Simulation summary

According to DFT (r2SCAN), WGeO4 (P4/mmm) (under 12 GPa) has a volumetric change of -4.441 %.
At the HSE06+D3 level, Ga4Al4Se7S (P3m1) (under 1.5 GPa) shows a volumetric change of -5.543 %.
At the DFT (r2SCAN) level, 15R-carborundum (under 5 GPa) shows a volumetric change of -2.086 %.
At the r2SCAN+D3(BJ) level, AuSe2Br6 (P-1) (at 2 GPa) shows a volumetric change of -10.24 %.